DFT results

According to HSE06, Mg14MnVO16 [Pmmm] has a maximum absolute site-projected moment within Mn spheres of 4.15 Bohr magnetons and a maximum absolute site-projected moment within V spheres of 2.17 Bohr magnetons.

According to r²SCAN with HSE06 band edges, Zr on Er's site in ErCuS2 [Pnma] (remark: further charges may be stable) has an emission linewidth at 300 K for hole capture by the 0 charge state of 0.29 eV.

At the r2SCAN level, Ba2IrO4 [P2_1/c, No. 14] shows a net spin moment of 0.0 μ_B/atom.

According to r²SCAN+rVV10, HfNbVTe6 [P3m1, No. 156] has a volume of 28 A^3/atom.

According to r²SCAN+U, VWO4 [Cmmm] has a shear modulus of 92.1 GPa, an elastic modulus of 245 GPa, a Poisson's coefficient ν of 0.33, a density of 7.57 g/cm3, a bulk modulus of elasticity of 238 GPa and a universal anisotropy index A^U of 2.4.

According to r²SCAN+SOC, holes in MgSi2B12 [Pnma] has a (PF/τ)_max (300 K) of 13 ×10¹⁰ W/(m K² s), a (PF/τ)_max (600 K) of 25 ×10¹⁰ W/(m K² s) and a (PF/τ)_max (900 K) of 36 ×10¹⁰ W/(m K² s).

According to r²SCAN shifted to the HSE06 gap+SOC, RbAtF2 [R-3m, No. 166] has a refractive index at 589 nm (E ⊥ c) of 1.63 and a RI at 589 nm (along c) of 1.74.

At the r²SCAN+rVV10 level, C8H18N10S2 [P-1, No. 2] shows a closest C–H contact distance of 1.09 angstrom, a NN N–N separation of 1.26 angstrom, a closest C–N contact distance of 1.35 angstrom and a closest C–S contact distance of 1.78 angstrom.

At the r²SCAN with HSE06 band edges level, a Co substitutional on Sn in SnS2 [Fd-3m, No. 227] (in the growth limit that most favours this defect) (remark: further charges may be stable) shows an E_form (EF at midgap) of 0.98 eV.

According to r²SCAN+rVV10, NdHg (100) on a CaMnO3 (010) substrate has a shortest interatomic distance across the interface of 2.32 angstrom and an interface dipole potential of -2.72 eV.

At the r2SCAN level, SrSn(PO4)2 [P-3, No. 147] shows a Sn 5s electron count per atom (filled states) of 0.6, a tin 5s band centre (filled states only, valence band top at zero) of -8.32 eV, a Sn 5p electron count per atom (filled states) of 0.9, a tin 5p band centre (filled states only, valence band top at zero) of -5.88 eV, a P 3p electron count per atom (filled states) of 1.1 and a phosphorus 3p band centre (filled states only, valence band top at zero) of -4.96 eV.

According to r2SCAN, SmMg2H7(100) surface [P4_12_12, No. 92] (H (out of MgH2) termination above MgH (out of MgH2), 2 H, H, H, Sm2Mg2H2, H, H, 2 H, MgH2, MgH2 and 2 H) (remark: 4f levels left out) has an azimuthally averaged tensile surface stress of 0.8 N/m.